Simulation summary

tetragonal YSi2
functional: HISS
cell volume (Z = 4): 227.0 Å³

MgPb3Se2Te2 in No. 160
functional: r²SCAN
unit cell volume (hexagonal axes, 24 atoms): 718.0 Å³

Pr3AsSe2 in No. 164
functional: r²SCAN
unit cell volume: 166.3 Å³
number of atoms in the cell: 6

Li2MnO3 in C2/m
functional: GGA-PBEsol
remark: not the ground state
volume of the conventional unit cell (24 atoms): 276.5 Å³

AgCuAl in R3m
functional: GGA-PBE
cell volume V (hexagonal axes, 9 atoms): 136.9 Å³
volume per atom: 15.21 Å³

Sc8S in No. 189
functional: GGA-PBEsol
cell volume V: 195.6 Å³
number of formula units Z: 1
volume per atom: 21.73 Å³

Pb2AlNbO6 in Fm-3m
functional: SOGGA
volume of the unit cell: 475.5 Å³
number of formula units Z: 4

GeSeS in No. 81
functional: r2SCAN+rVV10
conventional cell volume: 301.2 Å³
number of formula units Z: 4

Ga4TeSe3 in No. 6
functional: HSE06+D3
unit cell volume: 212.7 Å³
number of formula units Z: 1
volume per atom: 26.59 Å³

BaSrAg2Ga6 in No. 38
functional: HISS
volume of the unit cell: 446.1 Å³
number of atoms in the cell: 20

Rb2K2LiAgAs2 in No. 2
functional: MACE-MPA-0 (machine-learned potential)
conventional cell volume: 256.3 Å³
number of formula units Z: 1
volume per atom: 32.04 Å³

TlAgCdTe3 in No. 8
functional: r2SCAN+rVV10
conventional cell volume (Z = 2): 415.3 Å³